formula, space group, functional, result
orthorhombic Pt5Al6, "Immm, orthorhombic", DFT-PBEsol, unit cell volume (22 atoms) 329.9 Å³; volume per atom 15.00 Å³
tetragonal HfZrSn2O8, "P422, tetragonal", DFT-PBEsol, unit cell volume 133.3 Å³; number of formula units Z 1
cubic Ni3Pd, "Fm-3m, cubic", MEAM (force field), volume of the conventional unit cell (16 atoms) 193.0 Å³; volume per atom 12.06 Å³
rhombohedral V2CAl, "R-3m, rhombohedral", DFT (LDA), conventional cell volume (hexagonal axes) 139.3 Å³; number of atoms in the cell 12; volume per atom 11.61 Å³
orthorhombic BeSiN2, Pna21, BEEF-vdW, conventional cell volume 135.8 Å³; number of formula units Z 4
orthorhombic Ba4FeO5, "Pmmm, orthorhombic", r2SCAN+U, unit cell volume (Z = 2) 382.0 Å³
rhombohedral ZnSnO3, "R3c, rhombohedral", rigid-ion Morse (force field), "cell volume (hexagonal axes, 30 atoms) 330.8 Å³"
monoclinic Fr3LiF4, "C2/m, monoclinic", DFT-r2SCAN, unit-cell volume 763.2 Å³; number of formula units Z 4
monoclinic Ta2NbCN2, "Pm, monoclinic", DFT-PBEsol, unit cell volume (6 atoms) 68.87 Å³
tetragonal Mg5Te4S, "I-4m2, tetragonal", r2SCAN+rVV10, conventional cell volume 617.2 Å³; number of formula units Z 2
rhombohedral YSc2AlN4, "R3m, rhombohedral", DFT-PBEsol, unit cell volume (hexagonal axes) 269.0 Å³; number of formula units Z 3
tetragonal LiCo2F6, "P4_2/mnm, tetragonal", DFT-r2SCAN, conventional cell volume (Z = 2) 192.6 Å³